When ordered Cd₀.₅Zn₀.₅Se₀.₇₅Te₀.₂₅ in Pm (sheared by +2.25% between the [001] and [010] axes) is calculated with PET-OMAD-S (machine-learned potential), the min. optical phonon freq. at Γ (imag. as negative) is 32.64 cm⁻¹. When intermetallic PaSc₃Ru₃ in R3m is calculated with r2SCAN, the ρ_calc is 8.32 g/cc, the formation energy ΔEcp relative to the most competing phases is 0 meV per atom, the cohesive energy per atom is 5.95 eV/atom and the density of states at the Fermi energy is 0.41 per eV per atom. We ran DD-RSH-CAM on K2Si2H7 in R3 and found that its calculated electronic band gap is 5.0 eV. When LaMgZnIn2 in I-4m2 is calculated with r2SCAN, the atomic volume is 25 Å3/atom. We ran r²SCAN+rVV10 with HSE06 band edges on the monoclinic Zn₃Mo₂O₉(001)/scheelite CaWO₄(001) heterojunction and found that its valence band offset of Zn₃Mo₂O₉ with respect to CaWO₄ is 1.15 eV and its conduction band offset of Zn₃Mo₂O₉ with respect to CaWO₄ is -0.02 eV. We ran r2SCAN on Sc₃GeN in Pm3̄m and found that its compression modulus is 123 GPa. We ran r2SCAN on YBi₂InO₆ (yttrium bismuth indium oxide) in P2₁/c and found that its second-order elastic constant C11 is 214 GPa, its second-order elastic constant C12 is 95.6 GPa, its second-order elastic constant C13 is 102 GPa, its second-order elastic constant C22 is 226 GPa, its second-order elastic constant C23 is 93.4 GPa and its second-order elastic constant C33 is 193 GPa. When an AlSi₃C₃N(101̄3) slab in P3m1 is calculated with r2SCAN (remark: may be polar), the surface formation energy is 3.4 J/m2. We ran r2SCAN on YAg in Pm-3m and found that its average atomic basin volume of yttrium from Bader analysis is 17.2 Å^3 and its average atomic basin volume of silver from Bader analysis is 30.4 Å^3. When intermetallic La₄Co₄Ga in C2/m is calculated with r2SCAN, the second-order elastic constant C44 is 9.6 GPa, the second-order elastic constant C55 is 17.1 GPa, the second-order elastic constant C66 is 16.6 GPa, the second-order elastic constant C15 is -6.9 GPa, the second-order elastic constant C25 is -1.5 GPa and the second-order elastic constant C35 is -9.1 GPa. We ran HSE06+BSE on a MgSiPAs(010) slab in Cc (4.1 Å thick film) and found that its lowest direct exciton binding energy is 0.849 eV. When ScMg₉N₂ (scandium magnesium nitride) in R3m is calculated with r2SCAN, the e-ph-limited resistivity at room temperature, minimised over current direction is 7.47 uOhm cm, the resistivity anisotropy ρ_max/ρ_min is 17.86, the phonon-limited resistivity at 77 K from the Ziman formula (r2SCAN) is 1.35 uOhm cm, the phonon-limited temperature coefficient of resistivity α (r2SCAN, 300 K) is 0.384 % per K, the Drude relaxation time at room temperature (r2SCAN) is 21.9 fs and the plasma energy ħω_p (r2SCAN) is 4.52 eV. We ran r²SCAN+rVV10 on Cs₃Ca₂PuCl₉ (cesium calcium plutonium chloride) in P3̄m1 and found that its formation energy relative to the convex hull is 20 meV per atom, its cohesive energy per atom is 4.04 eV/atom, its ρ_calc is 3.58 g/cc and its ΔHf (incl. SOC) is -2.531 eV/atom. We ran r2SCAN on KMgCl₃ (potassium magnesium chloride) in P4/mbm and found that its highest polar longitudinal optical phonon frequency is 349 cm⁻¹. When Sc3InAlN5 in Imm2 is calculated with r2SCAN (remark: doubtful), the CBM effective mass is 0.63 mₑ. We ran r²SCAN+rVV10 on MnGe₂Se₄ in C2/m and found that its energy barrier for interlayer sliding is 1.77 meV Å⁻². We ran r²SCAN+rVV10 on Cs₂SnTeS₂ in C2/m and found that its effective mass of electrons at an angle of 14° to the crystallographic c axis is 0.47 mₑ, its conduction-band effective mass along b is 0.82 mₑ and its electron eff. mass (14° off the (100) normal) is 1.7 mₑ. When electrons in CaP7 in P21/c is calculated with HSE06 with spin–orbit coupling, the Seebeck coefficient at 900 K and a carrier concentration of 1e+18 cm⁻³ is -658 μV/K, the Seebeck coefficient at 900 K and a carrier concentration of 1e+19 cm⁻³ is -460 μV/K, the Seebeck coefficient at 900 K and a carrier concentration of 1e+20 cm⁻³ is -267 μV/K and the Seebeck coefficient at 900 K and a carrier concentration of 1e+21 cm⁻³ is -106 μV/K. We ran r2SCAN on intermetallic CaNiGa₂ in Cmcm and found that its single-axis rms displacement u_rms (Ca, 298 K) is 0.098 Å, its single-axis rms displacement u_rms (Ni, 298 K) is 0.086 Å and its single-axis rms displacement u_rms (Ga, 298 K) is 0.095 Å. When Fe3Co in Cmme is calculated with r2SCAN, the reflectivity for light of wavelength 450 nm is 52 %, the reflectivity for light of wavelength 550 nm is 53 %, the reflectivity for light of wavelength 633 nm is 55 % and the reflectivity for light of wavelength 650 nm is 56 %. We ran r2SCAN on Sc₁₂Cr₅C₁₅ (scandium chromium carbide) in P6̄2m and found that its intraband plasma frequency is 1.65 eV, its √⟨v_F²⟩ is 2.35 ×10⁵ m/s, its product of resistivity and mean free path is 44.3 ×10⁻¹⁶ Ω m², its smallest principal plasma frequency is 1.23 eV, its maximum Drude plasma frequency is 2.28 eV and its electrical resistivity times electron mean free path (ρ·λ) for transport along the best axis is 22.9 ×10⁻¹⁶ Ω m². We ran r2SCAN on ordered BaIn₂.₅Ga₁.₅ in P4̄m2 and found that its ΔHf is -0.5 eV/atom. We ran r2SCAN on the (123̄2) surface of millerite (NiS) and found that its surface formation energy is 0.7 J/m2. We ran r²SCAN+rVV10 on K₂MnGeSe₄ in I4̄2m and found that its formation energy relative to the convex hull is 0.0 meV per atom, its cohesive energy per atom is 3.53 eV/atom and its ρ_calc is 4.14 g/cc.